{"formula": "Sr₂Eu₂SnF₁₀", "sg": "I4/mmm", "xc": "r2SCAN", "degree of spin polarization of the current [%]": 24}
{"formula": "Na₃AgU₂S₆", "sg": "C2/m", "xc": "r2SCAN", "degree of spin polarization of the current [%]": 100}
{"formula": "Cs2Ce2PuS6", "sg": "C2/m", "xc": "r2SCAN+rVV10", "degree of spin polarization of the current [%]": 100}
{"formula": "UHfSe₄", "sg": "C2/m", "xc": "r2SCAN+rVV10", "degree of spin polarization of the current [%]": 100}
{"formula": "Na₃Sc₃CrTe₈", "sg": "R-3m", "xc": "r2SCAN+rVV10", "degree of spin polarization of the current [%]": 7}
{"formula": "MnPaGe₂O₈", "sg": "I-4m2", "xc": "r2SCAN+U", "degree of spin polarization of the current [%]": 88}